Task: estimate the PBEsol+DMFT result for Zr2Co2Ag in C2/m.
Answer: coefficient of the T-linear term in the electronic heat capacity 13.695 mJ/(mol K²)